{"compound": "LaScSe3", "space_group": "Pnma", "system": "at 600 K", "method": "r2SCAN+rVV10", "median free path (heat carriers) [nm]": 4.2, "median speed (heat carriers) [km/s]": 1.9, "median lifetime (heat carriers) [ps]": 2.1}
{"compound": "Cu1 O2 Rb5 Te1", "space_group": "P4/mmm", "system": "300 K", "method": "r2SCAN+rVV10", "median free path (heat carriers) [nm]": 16, "median speed (heat carriers) [km/s]": 1.4, "median lifetime (heat carriers) [ps]": 9.5}
{"compound": "K2MnS2", "space_group": "Ibam", "system": "at 300 K", "method": "r2SCAN+rVV10", "median free path (heat carriers) [nm]": 14, "median speed (heat carriers) [km/s]": 2.1, "median lifetime (heat carriers) [ps]": 5.4}
{"compound": "olivine-type Mg2SnS4", "system": "300 K", "method": "DFT-r2SCAN", "median free path (heat carriers) [nm]": 32, "median speed (heat carriers) [km/s]": 2.7, "median lifetime (heat carriers) [ps]": 12}
{"compound": "CaMnP2O7 (calcium manganese pyrophosphate)", "space_group": "P-1", "system": "300 K", "method": "r2SCAN+U", "median free path (heat carriers) [nm]": 7.9, "median speed (heat carriers) [km/s]": 2.9, "median lifetime (heat carriers) [ps]": 2.6}
{"compound": "Co2 Mn1 Se4", "space_group": "C2/m", "system": "600 K", "method": "DFT-r2SCAN", "median free path (heat carriers) [nm]": 6.7, "median speed (heat carriers) [km/s]": 2.2, "median lifetime (heat carriers) [ps]": 3.0}
{"compound": "CoTa2O6", "space_group": "P42/mnm", "system": "at 600 K", "method": "r2SCAN+U", "median free path (heat carriers) [nm]": 6.8, "median speed (heat carriers) [km/s]": 2.8, "median lifetime (heat carriers) [ps]": 2.2}
{"compound": "Al2 Se4 Sr1", "space_group": "Cccm", "system": "300 K", "method": "r2SCAN+rVV10", "median free path (heat carriers) [nm]": 20, "median speed (heat carriers) [km/s]": 2.0, "median lifetime (heat carriers) [ps]": 9.9}
{"compound": "Ba3 O6 Sc2", "space_group": "I4/mmm", "system": "300 K", "method": "DFT-r2SCAN", "median free path (heat carriers) [nm]": 17, "median speed (heat carriers) [km/s]": 2.7, "median lifetime (heat carriers) [ps]": 7.0}
{"compound": "Bi1 O2 Y2", "space_group": "I4/mmm", "system": "600 K", "method": "DFT-r2SCAN", "median free path (heat carriers) [nm]": 2.0, "median speed (heat carriers) [km/s]": 2.5, "median lifetime (heat carriers) [ps]": 0.74}
{"compound": "As1 Fe1 O6 Sr2", "space_group": "Fm-3m", "system": "300 K", "method": "r2SCAN+U", "median free path (heat carriers) [nm]": 7.3, "median speed (heat carriers) [km/s]": 3.7, "median lifetime (heat carriers) [ps]": 2.7}
{"compound": "As2 Ba2 O8 Pd1", "space_group": "C2/m", "system": "300 K", "method": "DFT-r2SCAN", "median free path (heat carriers) [nm]": 22, "median speed (heat carriers) [km/s]": 2.2, "median lifetime (heat carriers) [ps]": 9.0}
{"compound": "ordered InAs0.25P0.75", "space_group": "Amm2", "system": "300 K", "method": "r2SCAN+rVV10", "median free path (heat carriers) [nm]": 580, "median speed (heat carriers) [km/s]": 2.4, "median lifetime (heat carriers) [ps]": 260}
{"compound": "InAsO4 (indium arsenate)", "space_group": "Pnma", "system": "300 K", "method": "DFT-r2SCAN", "median free path (heat carriers) [nm]": 43, "median speed (heat carriers) [km/s]": 2.6, "median lifetime (heat carriers) [ps]": 15}
{"compound": "CuCoAlO4", "space_group": "P4122", "system": "at 300 K", "method": "r2SCAN+U", "median free path (heat carriers) [nm]": 160, "median speed (heat carriers) [km/s]": 4.2, "median lifetime (heat carriers) [ps]": 35}
{"compound": "BeS (beryllium sulfide)", "space_group": "P63mc", "system": "600 K", "method": "DFT-r2SCAN", "median free path (heat carriers) [nm]": 66, "median speed (heat carriers) [km/s]": 4.6, "median lifetime (heat carriers) [ps]": 15}